| formula | method | remark | result |
|---|---|---|---|
| P3121 Te(10-10) on R-3m Bi2Te2Se(0001) | r2SCAN+rVV10 | - | work of interfacial separation 0.23 J m-2; shortest nearest-neighbor distance across the interface 3.49 Å |
| copper gallium diselenide (101) [I-42d] with a lithium sulfide (110) [Fm-3m] overlayer, coincidence cell 2 | r2SCAN+rVV10 | - | work of interfacial separation 0.492 J m-2; shortest nearest-neighbor distance across the interface 2.20 Å; dipole potential step across the interface -0.921 eV |
| copper aluminum ditelluride (110) [I-42d] with a copper gallium telluride (110) [I-42d] overlayer | r2SCAN+rVV10 | - | work of separation (WoS) 1.03 J m-2; distance between the closest film and substrate atoms 2.55 Å; potential energy step across the interfacial dipole layer -0.05 eV |
| MgTe2O5 (110) [Pbcn] with a tantalum disulfide (0001) [P63/mmc] overlayer | r2SCAN+rVV10 | this method failed a lab check: work of separation | work of interfacial separation 0.263 J m-2 |
| Ba2ZrO4 (001) [I4/mmm] with a scandium antimonide (100) [Fm-3m] overlayer | r2SCAN+rVV10 | this method failed a lab check: work of separation | work of interfacial separation 1.11 J m-2 |
| NbPd3 (001) [I4/mmm] with a molybdenum mononitride (10-10) [P63mc] overlayer | r2SCAN+rVV10 | - | work of interfacial separation 4.64 J m-2; shortest nearest-neighbor distance across the interface 1.97 Å |
| vanadium (100) [Im-3m] with an aluminum (100) [Fm-3m] overlayer | r2SCAN+rVV10 | - | work of interfacial separation 3.84 J m-2; shortest nearest-neighbor distance across the interface 2.54 Å; contact potential difference 0.555 eV |
| barium titanate (100) [P4mm] with a Ba2ZrO4 (001) [I4/mmm] overlayer | r2SCAN+rVV10 | - | work of interfacial separation 2.93 J m-2; shortest nearest-neighbor distance across the interface 1.96 Å; dipole potential step across the interface -3.40 eV |
| Fm-3m NaH(100) on I4/mmm Sr4P2O(001) | r2SCAN+rVV10 | - | work of interfacial separation 0.367 J m-2; shortest nearest-neighbor distance across the interface 2.64 Å; dipole potential step across the interface -0.619 eV |
| R-3m SrSn2As2(0001) on Pm-3m ScRh3(111) | r2SCAN+rVV10 | - | work of interfacial separation 1.94 J m-2; shortest nearest-neighbor distance across the interface 2.58 Å; contact potential difference -0.61 eV |
| InGaO3 (10-10) [P63/mmc] with a tantalum phosphide (101) [I41md] overlayer | r2SCAN+rVV10 | this method failed a lab check: work of separation | work of interfacial separation 2.17 J m-2 |
| lithium fluoride (100) [Fm-3m] with a rubidium fluoride (100) [Fm-3m] overlayer | r2SCAN+rVV10 | - | work of interfacial separation 0.439 J m-2; shortest nearest-neighbor distance across the interface 2.02 Å; dipole potential step across the interface -1.23 eV |
| copper tantalum telluride (110) [P-43m] with a lutetium oxide (110) [Ia-3] overlayer | r2SCAN+rVV10 | - | work of interfacial separation 0.78 J m-2; shortest nearest-neighbor distance across the interface 1.92 Å; dipole potential step across the interface -0.95 eV |
| MgAl2C2 (0001) [P-3m1] with a magnesium aluminate (111) [Fd-3m] overlayer | r2SCAN+rVV10 | - | work of interfacial separation 2.02 J m-2; shortest nearest-neighbor distance across the interface 1.91 Å; dipole potential step across the interface -2.54 eV |
| titanium (0001)/WC-ended ditungsten carbide (110) (ζ-Fe2N structure) interface | r2SCAN+rVV10 | this method failed its lab check | work of separation (WoS) 5.61 J m-2; min(W_sep, 2γ_metal) 4.81 J m-2; equilibrium contact angle 0 deg |
| tungsten disulfide (0001) [P63/mmc] with a tin diselenide (0001) [P-3m1] overlayer | r2SCAN+rVV10 | - | work of interfacial separation 0.28 J m-2; shortest nearest-neighbor distance across the interface 3.48 Å; dipole potential step across the interface -0.04 eV |